DFT results

r²SCAN+rVV10 run on LaRhBi2 (C2/c) finished: cell volume (16 atoms) = 425.9 Å³, volume per atom = 26.62 Å³
DFT-PBEsol run on Ag5InGe (P4/mmm) finished: unit cell volume = 127.5 Å³, number of formula units Z = 1
DFT-r2SCAN run on monoclinic CsRuClO6 (C2) finished: unit cell volume (Z = 4) = 699.1 Å³
PET-MAD-S 1.6 (machine-learned potential) run on rhombohedral hafnium tin sulfide (Hf3SnS8) (R-3m) finished: unit-cell volume (hexagonal axes) = 838.3 Å³, number of atoms in the cell = 36
DFT-HSE06 run on monoclinic BaSnSi5N8 (Cm) finished: unit cell volume (Z = 2) = 388.8 Å³
r²SCAN+rVV10 run on cubic thallium niobium sulfide (Tl3NbS4) (I-43m) finished: unit cell volume = 445.6 Å³, number of atoms in the cell = 16
PET-OMat-S (machine-learned potential) run on rhombohedral sodium lithium bismuth bromide (NaLi2BiBr6) (R3) finished: unit cell volume (hexagonal axes) = 874.4 Å³, number of formula units Z = 3, volume per atom = 29.15 Å³
DFT-r2SCAN run on triclinic ordered Zn0.25Cd0.75S (P1) finished: unit-cell volume = 191.1 Å³, number of atoms in the cell = 8